First-principles data

Within r2SCAN, tetragonal GaTaZn2 (P4/mmm) is found to have an energy above the convex hull of 0.0 meV per atom, a cohesion energy of 3.62 eV per atom, a N(E_F) of 0.18 per eV per atom, a bare linear specific-heat coefficient γ_b of 1.72 mJ/(mol K²), a density ρ of 10.67 g cm⁻³ and a heat of formation with spin-orbit effects included of -0.185 eV per atom.
orthorhombic CuGdRbSe3 (Cmcm) was studied in r²SCAN+rVV10, where its energy above the convex hull equals 48 meV per atom, its cohesion energy equals 4.25 eV per atom, its N(E_F) equals 0.57 per eV per atom, its bare linear specific-heat coefficient γ_b equals 8.10 mJ/(mol K²) and its density ρ equals 5.50 g cm⁻³.
Within r2SCAN, tetragonal Cu4Nb4Si4Ta (I4/m) is found to have an energy above the convex hull of 0.0 meV per atom, a cohesion energy of 5.77 eV per atom, a N(E_F) of 0.27 per eV per atom, a bare linear specific-heat coefficient γ_b of 8.3 mJ/(mol K²), a density ρ of 8.23 g cm⁻³ and a heat of formation with spin-orbit effects included of -0.547 eV per atom.
Within r²SCAN+rVV10, Ge2Sb2Te5 (Cm) is found to have an energy above the convex hull of 58 meV per atom, a cohesion energy of 2.96 eV per atom, a N(E_F) of 0.03 per eV per atom, a bare linear specific-heat coefficient γ_b of 0.63 mJ/(mol K²), a density ρ of 6.14 g cm⁻³ and a heat of formation with spin-orbit effects included of -0.040 eV per atom. In experiments on Ge2Sb2Te5 (layered tetradymite-like, P-3m1), the formation enthalpy is -96.16 kJ/mol (298 K, silver-saturated, extrapolated from 455-505 K, EMF of galvanic cells). In experiments on Ge2Sb2Te5 (trigonal, P-3m1), the density is 6.35 g/cm³ (single crystal, X-ray density).
Within r2SCAN, TaV2Sn (P4/mmm) is found to have an energy above the convex hull of 35 meV per atom, a cohesion energy of 5.25 eV per atom, a N(E_F) of 0.75 per eV per atom, a bare linear specific-heat coefficient γ_b of 7.08 mJ/(mol K²), a density ρ of 10.15 g cm⁻³ and a heat of formation with spin-orbit effects included of -0.110 eV per atom.
Within r2SCAN, orthorhombic Cu3NiSr (Cmcm) is found to have an energy above the convex hull of 97 meV per atom, a cohesion energy of 3.58 eV per atom, a N(E_F) of 0.44 per eV per atom, a bare linear specific-heat coefficient γ_b of 5.25 mJ/(mol K²) and a density ρ of 6.97 g cm⁻³.
Within r2SCAN, Na8VP4 (Fd-3m) is found to have an energy above the convex hull of 0.0 meV per atom, a cohesion energy of 2.61 eV per atom, a N(E_F) of 0.17 per eV per atom, a bare linear specific-heat coefficient γ_b of 5.2 mJ/(mol K²) and a density ρ of 2.02 g cm⁻³.
Within r2SCAN, monoclinic BFeSi (C2/m) is found to have an energy above the convex hull of 58 meV per atom, a cohesion energy of 5.35 eV per atom, a N(E_F) of 0.09 per eV per atom, a bare linear specific-heat coefficient γ_b of 0.66 mJ/(mol K²) and a density ρ of 5.25 g cm⁻³.
Cr3PtB3 (Cmcm) was studied in r2SCAN, where its energy above the convex hull equals 122 meV per atom, its cohesion energy equals 5.25 eV per atom, its N(E_F) equals 0.32 per eV per atom, its bare linear specific-heat coefficient γ_b equals 5.32 mJ/(mol K²), its density ρ equals 8.90 g cm⁻³ and its heat of formation with spin-orbit effects included equals -0.286 eV per atom.
orthorhombic B2TaTi (Amm2) was studied in r2SCAN, where its energy above the convex hull equals 0.0 meV per atom, its cohesion energy equals 7.17 eV per atom, its N(E_F) equals 0.36 per eV per atom, its bare linear specific-heat coefficient γ_b equals 3.44 mJ/(mol K²), its density ρ equals 9.56 g cm⁻³ and its heat of formation with spin-orbit effects included equals -0.911 eV per atom.
orthorhombic Ba2Bi2Y (Ibam) was studied in r²SCAN+rVV10, where its energy above the convex hull equals 107 meV per atom, its cohesion energy equals 3.78 eV per atom, its N(E_F) equals 0.39 per eV per atom, its bare linear specific-heat coefficient γ_b equals 4.65 mJ/(mol K²), its density ρ equals 6.09 g cm⁻³ and its heat of formation with spin-orbit effects included equals -0.985 eV per atom.
orthorhombic Ir2PtW (Ama2) was studied in r2SCAN, where its energy above the convex hull equals 80 meV per atom, its cohesion energy equals 7.24 eV per atom, its N(E_F) equals 0.62 per eV per atom, its bare linear specific-heat coefficient γ_b equals 5.84 mJ/(mol K²), its density ρ equals 21.54 g cm⁻³ and its heat of formation with spin-orbit effects included equals -0.256 eV per atom.
hexagonal Al3Zr4 (P6/mmm) was studied in r2SCAN, where its energy above the convex hull equals 0.0 meV per atom, its cohesion energy equals 5.30 eV per atom, its N(E_F) equals 0.47 per eV per atom, its bare linear specific-heat coefficient γ_b equals 7.70 mJ/(mol K²) and its density ρ equals 5.36 g cm⁻³. In experiments on Al3Zr4 (P6/mmm), the density is 5.372 g/cm³ (X-ray density).
tetragonal CuFeHfSc (P4mm) was studied in r2SCAN, where its energy above the convex hull equals 103 meV per atom, its cohesion energy equals 4.87 eV per atom, its N(E_F) equals 0.70 per eV per atom, its bare linear specific-heat coefficient γ_b equals 6.64 mJ/(mol K²), its density ρ equals 8.70 g cm⁻³ and its heat of formation with spin-orbit effects included equals -0.133 eV per atom.
Within r2SCAN, cubic AsHo (Fm-3m) is found to have an energy above the convex hull of 0.0 meV per atom, a N(E_F) of 0.08 per eV per atom, a bare linear specific-heat coefficient γ_b of 0.38 mJ/(mol K²) and a density ρ of 8.28 g cm⁻³.
Within r2SCAN, CaRuRhB2 (I-4m2) is found to have an energy above the convex hull of 42 meV per atom, a cohesion energy of 5.78 eV per atom, a N(E_F) of 0.33 per eV per atom, a bare linear specific-heat coefficient γ_b of 3.85 mJ/(mol K²) and a density ρ of 5.79 g cm⁻³.
Within r2SCAN, tetragonal Au4CaSn3Sr2 (P-4m2) is found to have an energy above the convex hull of 78 meV per atom, a cohesion energy of 3.59 eV per atom, a N(E_F) of 0.45 per eV per atom, a bare linear specific-heat coefficient γ_b of 10.5 mJ/(mol K²), a density ρ of 8.68 g cm⁻³ and a heat of formation with spin-orbit effects included of -0.682 eV per atom.
Within r2SCAN, FePt5Ga2 (Cmmm) is found to have an energy above the convex hull of 17 meV per atom, a cohesion energy of 5.34 eV per atom, a N(E_F) of 0.27 per eV per atom, a bare linear specific-heat coefficient γ_b of 5.04 mJ/(mol K²), a density ρ of 16.55 g cm⁻³ and a heat of formation with spin-orbit effects included of -0.471 eV per atom.
Within r2SCAN, Hf2Co3Ir (R-3m) is found to have an energy above the convex hull of 36 meV per atom, a cohesion energy of 6.15 eV per atom, a N(E_F) of 0.58 per eV per atom, a bare linear specific-heat coefficient γ_b of 8.22 mJ/(mol K²), a density ρ of 13.77 g cm⁻³ and a heat of formation with spin-orbit effects included of -0.484 eV per atom.
YNi4Pt (Cmmm) was studied in r2SCAN, where its energy above the convex hull equals 0.0 meV per atom, its cohesion energy equals 5.21 eV per atom, its N(E_F) equals 0.70 per eV per atom, its bare linear specific-heat coefficient γ_b equals 9.90 mJ/(mol K²), its density ρ equals 10.14 g cm⁻³ and its heat of formation with spin-orbit effects included equals -0.468 eV per atom.
Within r2SCAN, Sc2GaSi (Amm2) is found to have an energy above the convex hull of 0.0 meV per atom, a cohesion energy of 4.68 eV per atom, a N(E_F) of 0.61 per eV per atom, a bare linear specific-heat coefficient γ_b of 5.76 mJ/(mol K²) and a density ρ of 4.10 g cm⁻³.
orthorhombic MgNiSn (Pnma) was studied in r2SCAN, where its energy above the convex hull equals 0.0 meV per atom, its cohesion energy equals 3.48 eV per atom, its N(E_F) equals 0.40 per eV per atom, its bare linear specific-heat coefficient γ_b equals 2.79 mJ/(mol K²), its density ρ equals 6.05 g cm⁻³ and its heat of formation with spin-orbit effects included equals -0.275 eV per atom.
Within r2SCAN, monoclinic BaNpRhS3 (P21/m) is found to have an energy above the convex hull of 84 meV per atom, a cohesion energy of 5.18 eV per atom, a N(E_F) of 0.41 per eV per atom, a bare linear specific-heat coefficient γ_b of 5.82 mJ/(mol K²), a density ρ of 6.27 g cm⁻³ and a heat of formation with spin-orbit effects included of -1.740 eV per atom.
Within r2SCAN, tetragonal Ag2Y3 (I4/mmm) is found to have an energy above the convex hull of 13 meV per atom, a cohesion energy of 3.87 eV per atom, a N(E_F) of 0.59 per eV per atom, a bare linear specific-heat coefficient γ_b of 6.95 mJ/(mol K²) and a density ρ of 6.21 g cm⁻³.
Within r2SCAN, orthorhombic Pd5Sn3Sr (Cmcm) is found to have an energy above the convex hull of 40 meV per atom, a cohesion energy of 4.17 eV per atom, a N(E_F) of 0.44 per eV per atom, a bare linear specific-heat coefficient γ_b of 9.36 mJ/(mol K²), a density ρ of 8.49 g cm⁻³ and a heat of formation with spin-orbit effects included of -0.603 eV per atom.
monoclinic Pd3Sb2Y (C2/m) was studied in r2SCAN, where its energy above the convex hull equals 62 meV per atom, its cohesion energy equals 4.37 eV per atom, its N(E_F) equals 0.35 per eV per atom, its bare linear specific-heat coefficient γ_b equals 4.92 mJ/(mol K²), its density ρ equals 8.88 g cm⁻³ and its heat of formation with spin-orbit effects included equals -0.777 eV per atom.
orthorhombic NiPtRh (Cmcm) was studied in r2SCAN, where its energy above the convex hull equals 39 meV per atom, its cohesion energy equals 5.31 eV per atom, its N(E_F) equals 1.06 per eV per atom, its bare linear specific-heat coefficient γ_b equals 7.50 mJ/(mol K²), its density ρ equals 14.73 g cm⁻³ and its heat of formation with spin-orbit effects included equals -0.048 eV per atom.
Within r2SCAN, tetragonal NiSiZr4 (P4/mcc) is found to have an energy above the convex hull of 40 meV per atom, a cohesion energy of 5.87 eV per atom, a N(E_F) of 0.66 per eV per atom, a bare linear specific-heat coefficient γ_b of 9.36 mJ/(mol K²) and a density ρ of 6.59 g cm⁻³.
Within r2SCAN, RuRhCuSi (F-43m) is found to have an energy above the convex hull of 77 meV per atom, a cohesion energy of 5.47 eV per atom, a N(E_F) of 1.01 per eV per atom, a bare linear specific-heat coefficient γ_b of 9.52 mJ/(mol K²) and a density ρ of 9.87 g cm⁻³.
Within r2SCAN, IrPtZn5 (P4/mmm) is found to have an energy above the convex hull of 100 meV per atom, a cohesion energy of 3.17 eV per atom, a N(E_F) of 0.28 per eV per atom, a bare linear specific-heat coefficient γ_b of 4.55 mJ/(mol K²), a density ρ of 11.17 g cm⁻³ and a heat of formation with spin-orbit effects included of -0.264 eV per atom.
rhombohedral InMg2Tl (R-3m) was studied in r2SCAN, where its energy above the convex hull equals 25 meV per atom, its cohesion energy equals 2.05 eV per atom, its N(E_F) equals 0.34 per eV per atom, its bare linear specific-heat coefficient γ_b equals 3.16 mJ/(mol K²), its density ρ equals 6.41 g cm⁻³ and its heat of formation with spin-orbit effects included equals -0.093 eV per atom.
tetragonal Cu2NiTe4Zn (I-42m) was studied in r²SCAN+rVV10, where its energy above the convex hull equals 115 meV per atom, its cohesion energy equals 3.24 eV per atom, its N(E_F) equals 0.65 per eV per atom, its bare linear specific-heat coefficient γ_b equals 12.16 mJ/(mol K²), its density ρ equals 6.32 g cm⁻³ and its heat of formation with spin-orbit effects included equals -0.131 eV per atom.